{"formula": "ZnTi2C MAX phase", "xc": "DFT (r2SCAN)", "energy above hull [meV/atom]": 62, "cohesive energy [eV/atom]": 5.23, "states at Fermi level [per eV per atom]": 0.51, "unenhanced Sommerfeld coefficient [mJ/(mol K²)]": 4.84, "density [g/cm³]": 5.25}
{"formula": "Al2PBi", "sg": "I-42d, no. 122", "xc": "DFT (r2SCAN)", "lowest optical phonon at the zone centre (negative if imaginary) [cm⁻¹]": 65.84, "mean linear thermal expansion coefficient at 300 K [10⁻⁶/K]": 4.226, "mean Grüneisen parameter at 300 K": 0.574, "heat capacity at constant pressure at 300 K [J/(mol K)]": 88.04, "entropy at 298.15 K [J/(mol K)]": 116.28}
{"formula": "titanium antimonide (TiSb2)", "sg": "I4/mcm, no. 140", "xc": "DFT (r2SCAN)", "vibrational entropy (50 K) [J/(mol K)]": 11.4, "vibrational entropy (100 K) [J/(mol K)]": 37.5, "vibrational entropy (200 K) [J/(mol K)]": 78.9, "vibrational entropy (298 K) [J/(mol K)]": 106.8, "vibrational entropy (600 K) [J/(mol K)]": 157.5, "vibrational entropy (1000 K) [J/(mol K)]": 195.3}
{"formula": "V4W5Cr intermetallic", "sg": "P4/mmm, no. 123", "xc": "DFT (r2SCAN)", "energy above hull [meV/atom]": 35, "cohesive energy [eV/atom]": 6.25, "states at Fermi level [per eV per atom]": 0.58, "unenhanced Sommerfeld coefficient [mJ/(mol K²)]": 13.7, "density [g/cm³]": 13.69, "formation energy with spin-orbit coupling [eV/atom]": -0.037}
{"formula": "La4Mg3Fe2 intermetallic", "sg": "P2/m, no. 10", "xc": "DFT (r2SCAN)", "energy above hull [meV/atom]": 123, "cohesive energy [eV/atom]": 3.32, "states at Fermi level [per eV per atom]": 0.82, "unenhanced Sommerfeld coefficient [mJ/(mol K²)]": 17.37, "density [g/cm³]": 4.89}
{"formula": "lutetium germanide (Lu3Ge4)", "sg": "Cmcm, no. 63", "xc": "DFT (r2SCAN)", "energy above hull [meV/atom]": 0.0, "cohesive energy [eV/atom]": 4.84, "states at Fermi level [per eV per atom]": 0.25, "unenhanced Sommerfeld coefficient [mJ/(mol K²)]": 4.13, "density [g/cm³]": 9.37}
{"formula": "BaAg3Ga2", "sg": "C2/m", "xc": "DFT (r2SCAN)", "energy above hull [meV/atom]": 58, "cohesive energy [eV/atom]": 2.96, "states at Fermi level [per eV per atom]": 0.49, "unenhanced Sommerfeld coefficient [mJ/(mol K²)]": 6.96, "density [g/cm³]": 7.31}
{"formula": "Mg3Pd2Ga2 intermetallic", "sg": "R-3m, no. 166", "xc": "DFT (r2SCAN)", "energy above hull [meV/atom]": 1, "cohesive energy [eV/atom]": 3.26, "states at Fermi level [per eV per atom]": 0.24, "unenhanced Sommerfeld coefficient [mJ/(mol K²)]": 3.92, "density [g/cm³]": 5.92}
{"formula": "ZnIn4Ga intermetallic", "sg": "I422, no. 97", "xc": "DFT (r2SCAN)", "cohesive energy [eV/atom]": 2.27, "states at Fermi level [per eV per atom]": 0.41, "unenhanced Sommerfeld coefficient [mJ/(mol K²)]": 5.76, "density [g/cm³]": 7.15}
{"formula": "2H-AuAlO2", "sg": "P63/mmc", "xc": "DFT (PBEsol)", "entropy at 298.15 K [J/(mol K)]": 75.76}
{"formula": "nickel iron bromide (NiFeBr6)", "sg": "C2/m, no. 12", "xc": "r²SCAN+U+rVV10", "energy above hull [meV/atom]": 125, "states at Fermi level [per eV per atom]": 0.72, "unenhanced Sommerfeld coefficient [mJ/(mol K²)]": 13.60, "density [g/cm³]": 4.57}
{"formula": "Mn2CoAl3", "sg": "P4/mmm", "xc": "DFT (r2SCAN)", "energy above hull [meV/atom]": 14, "cohesive energy [eV/atom]": 4.04, "states at Fermi level [per eV per atom]": 0.36, "unenhanced Sommerfeld coefficient [mJ/(mol K²)]": 5.16, "density [g/cm³]": 5.32}